DFT results

Crystal, Space group, Theory, Unit cell volume (Z = 2) [Å³], Volume per atom [Å³]
YScInN3, No. 47, PBEsol, 152.9, 12.74